Sr$_{5}$Pa$_{5}$O$_{18}$ [P$\bar{1}$, No. 2] / r²SCAN / electrons per atom (filled shells, Pa 6d) 1.6 / band centre from the Fermi level (filled shells, Pa 6d) -2.87 eV / electrons per atom (filled shells, Pa 5f) 1.5 / band centre from the Fermi level (filled shells, Pa 5f) -1.46 eV / electrons per atom (filled shells, O 2p) 4.7 / band centre from the Fermi level (filled shells, O 2p) -1.81 eV
FrAuSn2 [Cmcm] / r²SCAN / states at the Fermi level 0.19 per eV per atom
B$_{4}$P$_{3}$N [Imm2, No. 44], under biaxial strain of +3% in the (010) plane / LDA / lowest optical phonon at the zone centre (negative if imaginary) 84.76 cm⁻¹
SrAu$_{4}$Bi [F$\bar{4}$3m, No. 216] / r²SCAN / interband ε2 (3 eV) 14 / interband ε2 (5 eV) 7.1